Computed values

Within r2SCAN+rVV10, C24H26Co (space group P-1) is found to have a Vzz(Co) of 12.4 ×10²¹ V/m², an EFG asymmetry (Co) of 0.38, a Co quadrupolar coupling magnitude of 126 MHz and a highest NQR transition frequency for Co of 26.5 MHz.